[r2SCAN] HfNbGa6 (#123): energy above hull = 0.0 meV/atom, cohesive energy = 4.11 eV/atom, states at Fermi level = 0.16 per eV per atom, unenhanced Sommerfeld coefficient = 3.04 mJ/(mol K²), density = 8.84 g/cm³, formation energy with spin-orbit coupling = -0.381 eV/atom
[PBEsol+DMFT] Ti4CrN4 (#87): electronic heat capacity coefficient γ = 14.409 mJ/(mol K²)
[r2SCAN] YBi2O4Cl (#123): vibrational entropy (50 K) = 21.6 J/(mol K), vibrational entropy (100 K) = 68.0 J/(mol K), vibrational entropy (200 K) = 149.6 J/(mol K), vibrational entropy (298 K) = 212.8 J/(mol K), vibrational entropy (600 K) = 340.0 J/(mol K), vibrational entropy (1000 K) = 439.2 J/(mol K)
[r²SCAN+rVV10] TlV3O6(SeO3)2 (P63): isochoric heat capacity (50 K) = 63 J/(mol K), isochoric heat capacity (100 K) = 140 J/(mol K), isochoric heat capacity (200 K) = 261 J/(mol K), isochoric heat capacity (298 K) = 328 J/(mol K), isochoric heat capacity (600 K) = 407 J/(mol K), isochoric heat capacity (1000 K) = 432 J/(mol K)
[r2SCAN] ThFePN (#129): energy above hull = 0.0 meV/atom, cohesive energy = 6.02 eV/atom, states at Fermi level = 0.04 per eV per atom, unenhanced Sommerfeld coefficient = 0.36 mJ/(mol K²), density = 8.11 g/cm³, formation energy with spin-orbit coupling = -1.320 eV/atom
[PBEsol+DMFT] IrNi5 (#38): electronic heat capacity coefficient γ = 60.72 mJ/(mol K²)
[r2SCAN] Ca2Sn (Pnma): isochoric heat capacity (50 K) = 30.3 J/(mol K), isochoric heat capacity (100 K) = 55.8 J/(mol K), isochoric heat capacity (200 K) = 69.0 J/(mol K), isochoric heat capacity (298 K) = 72.0 J/(mol K), isochoric heat capacity (600 K) = 74.1 J/(mol K), isochoric heat capacity (1000 K) = 74.7 J/(mol K)
[r2SCAN] YMoN3 (Cmcm): vibrational entropy (50 K) = 5.0 J/(mol K), vibrational entropy (100 K) = 21.5 J/(mol K), vibrational entropy (200 K) = 59.0 J/(mol K), vibrational entropy (298 K) = 92.0 J/(mol K), vibrational entropy (600 K) = 165.0 J/(mol K), vibrational entropy (1000 K) = 225.0 J/(mol K)
[PET-OMAD-S (machine-learned potential)] MgSn2 (#166): lowest optical phonon at the zone centre (negative if imaginary) = 137.7 cm⁻¹, mean linear thermal expansion coefficient at 300 K = 14.37 10⁻⁶/K, mean Grüneisen parameter at 300 K = 1.139, heat capacity at constant pressure at 300 K = 73.53 J/(mol K), entropy at 298.15 K = 132.18 J/(mol K)
[r²SCAN+rVV10] MgGa2Te4 (#82): isochoric heat capacity (50 K) = 73.5 J/(mol K), isochoric heat capacity (100 K) = 123.9 J/(mol K), isochoric heat capacity (200 K) = 158.2 J/(mol K), isochoric heat capacity (298 K) = 166.6 J/(mol K), isochoric heat capacity (600 K) = 172.9 J/(mol K), isochoric heat capacity (1000 K) = 173.6 J/(mol K)
[r2SCAN] LuNiGe3 (#65), temperature: 1260, phases: both: change of enthalpy from crystal to melt at 1260 K, by ab initio dynamics = 139.5 kJ/mol, change of volume from crystal to melt at 1260 K, by ab initio dynamics = 7.3 %, density of the melt at 1260 K, by ab initio dynamics = 7.64 g/cm³, mean diffusion coefficient of the melt's atoms at 1260 K, by ab initio dynamics = 1.5 10⁻⁵ cm²/s, density of states at the Fermi level of the melt at 1260 K, by ab initio dynamics = 0.47 per eV and atom, volume of the crystal at 1260 K, by ab initio dynamics = 18.30 Å³ per atom
[PBEsol+DMFT] ScMoO2 (#166): electronic heat capacity coefficient γ = 6.528 mJ/(mol K²)